DFT results

Calculations on NiPdSi (Pnma) with DFT-r2SCAN yield a bulk elastic modulus of 203 GPa.
Calculations on La3Si (Cmcm) with DFT-r2SCAN yield a bulk elastic modulus of 34 GPa.
Calculations on Cu6Se8VW (#216) with DFT-r2SCAN yield a bulk elastic modulus of 37 GPa.
With r2SCAN+rVV10, we obtain for Cu2HgSe3SnTe (#8) a bulk elastic modulus of 60 GPa.
With DFT-r2SCAN, we obtain for AlHfZn (#194) a bulk elastic modulus of 123 GPa.
With DFT-PBEsol, we obtain for Cr2NZn (#194) a bulk elastic modulus of 147 GPa.
With DFT-PBEsol, we obtain for K2Li2O4Pb (#12) a bulk elastic modulus of 63 GPa.
Calculations on CrO5Pb2 (#12) with r2SCAN+rVV10 yield a bulk elastic modulus of 46 GPa.
Calculations on Ge6Ru4Y (#121) with DFT-r2SCAN yield a bulk elastic modulus of 159 GPa.
Calculations on MgO6Y2Zr (#14) with DFT-r2SCAN yield a bulk elastic modulus of 157 GPa.
With rev-vdW-DF2, we obtain for ClScSe (#59) a bulk elastic modulus of 31 GPa.
With DFT-r2SCAN, we obtain for Cd4CsFe5S12 (#1) a bulk elastic modulus of 32 GPa.
With r2SCAN+U, we obtain for Mg6MnO8 (Fm-3m) a bulk elastic modulus of 152 GPa.
Calculations on O4Se4TiY4 (#12) with DFT-r2SCAN yield a bulk elastic modulus of 81 GPa.
With DFT-r2SCAN, we obtain for CrS6Ti3 (#163) a bulk elastic modulus of 65 GPa.
Calculations on (NH4)2CuCl4·2H2O (#136) with r2SCAN+rVV10 yield a bulk elastic modulus of 26 GPa.
Calculations on Cu3O6Sc (#12) with DFT-r2SCAN yield a bulk elastic modulus of 89 GPa.
With DFT-r2SCAN, we obtain for CoLi5N4 (#83) a bulk elastic modulus of 116 GPa.
Calculations on ZrTi3N3 (Cm) with DFT-PBEsol yield a bulk elastic modulus of 222 GPa.
Calculations on Ca2FeO8Ta2 (#15) with r2SCAN+U yield a bulk elastic modulus of 108 GPa.
Calculations on Tb2CuGe4O12 (P-1) with DFT-r2SCAN yield a bulk elastic modulus of 103 GPa.
With DFT-r2SCAN, we obtain for C2Hf4SSb (#187) a bulk elastic modulus of 167 GPa.
With DFT-r2SCAN, we obtain for HfMn2 (#194) a bulk elastic modulus of 93 GPa.
With DFT-PBEsol, we obtain for Al2InP3 (#44) a bulk elastic modulus of 80 GPa.
With DFT-r2SCAN, we obtain for MnFe4Ga (P-1) a bulk elastic modulus of 135 GPa.
With r2SCAN+U, we obtain for F6InMoZn (#149) a bulk elastic modulus of 38 GPa.
Calculations on CeCuLaO4 (#156) with r2SCAN+U yield a bulk elastic modulus of 128 GPa.
With DFT-r2SCAN, we obtain for Ni4CuSi (C2/m) a bulk elastic modulus of 212 GPa.
Calculations on Co3Zn (P4/mmm) with DFT-PBEsol yield a bulk elastic modulus of 195 GPa.
With N12, we obtain for LaIr3Ni2 (P6/mmm) a bulk elastic modulus of 208 GPa.
Calculations on Al2GaLa (#40) with DFT-r2SCAN yield a bulk elastic modulus of 67 GPa.
With DFT-PBEsol, we obtain for GaInPSb (#17) (on the lattice of InAlPSb) a bulk elastic modulus of 56 GPa.